First-principles data

When YCu2Al2 (space group I4/mmm) is calculated with r2SCAN meta-GGA, the CIELAB lightness L* is 75, the colour parameter a* is 2, the b* value is -1 and the C* (CIELAB color) is 2.
When monoclinic PdSrGeO5 (space group C2/c) is calculated with r2SCAN meta-GGA, the effective electron mass at 10° to the a* axis is 0.61 mₑ, the conduction-band effective mass along b is 0.90 mₑ and the electron effective mass at 10° from the c axis is 3.9 mₑ.
When SrAl2S2Se2 (space group Cccm) is calculated with r2SCAN+D4, the electron band mass is 0.65 mₑ.
When cubic Sr3P2 (space group Ia-3) is calculated with r2SCAN+rVV10, the me* (DOS) is 0.28 mₑ, the conduction-band effective DOS at 300 K is 3.7e+18 per cm³, the ΔE to next CB is 0.36 eV, the hole effective mass is 16 mₑ, the hole DOS mass mdh is 16 mₑ and the VB effective density of states at 300 K is 1.5e+21 per cm³.
We ran r2SCAN+D3(BJ) on monoclinic Bi2SO6 (space group C2/c) and found that its lowest zone-center optical phonon frequency (negative if imaginary) is 65.68 cm^-1, its mean clamped-ion dielectric constant is 4.859 and its polarization-averaged long-wavelength refractive index is 2.204.
When monoclinic CaTeO4 (space group P2/c) is calculated with r2SCAN meta-GGA, the mean Bader effective charge QB of Ca is 1.65 e, the mean Bader effective charge QB of Te is 3.39 e and the mean Bader effective charge QB of O is -1.26 e.
We ran r2SCAN meta-GGA on rhombohedral RhGa2ScO6 (space group R-3m) and found that its average volume per atom is 10.8 Å3/atom.
When nitronium nitrate (N2O5) (pressure: 2 GPa) is calculated with AM05, the computed minimum direct energy gap is 1.339 eV.
We ran r2SCAN meta-GGA on orthorhombic Pa3ScN6 (space group Cmc21) and found that its average atomic basin volume of scandium from Bader analysis is 9.8 Å³, its average atomic basin volume of protactinium from Bader analysis is 16.4 Å³ and its average atomic basin volume of nitrogen from Bader analysis is 13.9 Å³.
When orthorhombic Rh4La2Sb3 (space group Cmce) is calculated with r2SCAN meta-GGA, the CIELAB lightness L* is 74, the colour parameter a* is 2, the b* value is 4 and the C* (CIELAB color) is 4.
We ran r2SCAN meta-GGA on monoclinic Ti4Ca3SrO12 (space group Pm) and found that its K/μ is 1.80, its speed of longitudinal sound waves is 8.06 km/s, its transverse sound velocity is 4.56 km/s, its average elastic wave velocity vm is 5.07 km/s, its Debye temperature TD is 671 K and its theoretical minimum κL is 1.9 W m⁻¹ K⁻¹.
When holes in MgHg2Se3 (space group Imm2) is calculated with r2SCAN with spin–orbit coupling (remark: The undoped crystal's own electrons and holes change the coefficient by 10 μV/K or more up to 10¹⁸ per cm³ at 600 K and up to 10¹⁹ at 900 K, and the second set's often at heavier doping and lower temperature too. Those values, of which some even have their sign reversed, hang on the gap, and on giving electrons and holes the same relaxation time. r2SCAN usually makes a gap too narrow. HSE06 gives these bands a gap of 0.88 eV), the maximum power factor divided by relaxation time at 300 K with a Seebeck coefficient magnitude of at least 100 μV/K is 7.9 ×10¹⁰ W/(m K² s).
When TaNb6Ga (space group Pm-3) is calculated with r2SCAN meta-GGA, the average atomic basin volume of tantalum from Bader analysis is 19.7 Å³, the average atomic basin volume of niobium from Bader analysis is 17.3 Å³ and the average atomic basin volume of gallium from Bader analysis is 18.9 Å³.
When tetragonal Pt3Ni4 (space group I4/mmm) is calculated with r2SCAN meta-GGA, the density of states at the Fermi level with spin-orbit coupling is 0.91 per eV per atom and the atomization energy per atom with SOC is 4.87 eV per atom.
We ran PET-OMAD-S (machine-learned potential) on ZrTiN2 (space group P-6m2) (remark: without LO-TO splitting) and found that its maximum zone-center phonon frequency (no LO-TO splitting) is 672 cm^-1.
We ran optB88-vdW on PbHg2ZnTe4 (space group Pmm2) and found that its computed Eg is 0.29 eV.
When valence-band holes in cubic PtCaSi (space group P213) is calculated with r2SCAN with spin–orbit coupling (remark: The undoped crystal's own electrons and holes change the coefficient by 10 μV/K or more up to 10²¹ per cm³ at 300 K, up to 10²¹ at 600 K and up to 10²¹ at 900 K, and the second set's often at heavier doping and lower temperature too. Those values hang on the overlap, and on giving electrons and holes the same relaxation time. HSE06 gives these bands no gap), the thermopower S with 1e+18 carriers/cm³ at 600 K is 16 μV/K, the thermopower S with 1e+19 carriers/cm³ at 600 K is 16 μV/K, the thermopower S with 1e+20 carriers/cm³ at 600 K is 16 μV/K and the thermopower S with 1e+21 carriers/cm³ at 600 K is 16 μV/K.
When cubic Al6Ca4PoO12 (space group I-43m) is calculated with r2SCAN meta-GGA, the formation energy from the elements is -3.19 eV per atom.
When the (11-20) surface of CsRhSe2 (space group P-3m1) (9.7 Å film) is calculated with HSE06 hybrid DFT, the VBM depth below vacuum is 3.42 eV.
When interstitial Ru (Ru_i) diffusion in tetragonal TiSrO3 (q=+1, unpaired electrons: 1) is calculated with r2SCAN meta-GGA (remark: The search reached its limit of time before it had tried every likely hop, so a lower path is likelier than usual; The lowest form's or the saddle's largest moves, in the smaller cell and then in HSE06, add up to over 0.8 Å, so HSE06's value is less sure; this method missed its lab check), the E_mig for diffusion in three dimensions is 1.85 eV.
When orthorhombic BaGe6 (space group Cmcm) is calculated with r2SCAN meta-GGA, the C44 is 35.4 GPa, the C55 is 37.6 GPa and the C66 is 32.1 GPa.
When valence-band holes in skutterudite CoSb3 is calculated with r2SCAN with spin–orbit coupling (remark: The undoped crystal's own electrons and holes change the coefficient by 10 μV/K or more up to 10¹⁸ per cm³ at 600 K and up to 10¹⁹ at 900 K, and the second set's often at heavier doping and lower temperature too. Those values hang on the gap, and on giving electrons and holes the same relaxation time. HSE06 gives these bands a gap of 0.65 eV), the thermopower S with 1e+18 carriers/cm³ at 300 K is 216 μV/K, the thermopower S with 1e+19 carriers/cm³ at 300 K is 80 μV/K, the thermopower S with 1e+20 carriers/cm³ at 300 K is 83 μV/K and the thermopower S with 1e+21 carriers/cm³ at 300 K is 50 μV/K.
We ran HSE06 hybrid DFT on cubic MoLiO2 (space group F-43m) and found that its computed Eg is 2.88 eV.
When tetragonal NbCs2I4F2(100) (space group I4/mmm) is calculated with r2SCAN+rVV10, the surface energy σ is 0.18 J/m2.
When tetragonal Ti3NbP2 (space group I4mm) is calculated with r2SCAN meta-GGA, the GH is 95.15 GPa, the VRH Young's modulus is 241.4 GPa, the elastic tensor component C11 is 254.2 GPa, the elastic tensor component C12 is 136.2 GPa, the elastic tensor component C13 is 108.6 GPa and the elastic tensor component C33 is 359.2 GPa.
When BaPt4In (space group F-43m) is calculated with r2SCAN meta-GGA, the imaginary part of the interband dielectric function at 0.5 eV is 34, the imaginary part of the interband dielectric function at 0.75 eV is 43, the imaginary part of the interband dielectric function at 1 eV is 39, the imaginary part of the interband dielectric function at 1.25 eV is 21, the imaginary part of the interband dielectric function at 1.5 eV is 23 and the imaginary part of the interband dielectric function at 2 eV is 27.
We ran HSEsol on a thin film exposing the (110) face of AlMoTi2 (approx. thickness 14 Å, W instead of the outermost Ti) and found that its density of electronic states g(E) within roughly 0.2 eV on either side of the Fermi level is 0.471 states/eV per atom.
When trigonal Pb2SiC3 (space group P3m1) is calculated with PET-MAD-S 1.6 (machine-learned potential), the average volume per atom is 16.3 Å3/atom.
We ran r2SCAN meta-GGA on LBO (LiB3O5) (space group Pna21) (evaluated at temperature T = 300 K) and found that its cutoff frequency for 50% of the phonon heat transport is 72 cm^-1 and its cutoff frequency for 90% of the phonon heat transport is 259 cm^-1.
When rhombohedral Bi3Au2La5Sb2 (space group R3m) is calculated with HSE06 hybrid DFT, the computed Eg is 0.00 eV.
We ran r2SCAN meta-GGA on the (0001) surface of Ca2Pd12Ge7 (space group P-6) (slab: large) and found that its r²SCAN adsorption energy of S is -1.362 eV.
We ran r2SCAN meta-GGA on orthorhombic SnZn3Sr2 (space group Fmmm) and found that its small-sphere absorption in water over the 400–700 nm range is 30 μm²/μm³ and its small-sphere absorption in water over the 700–1350 nm range is 5.5 μm²/μm³.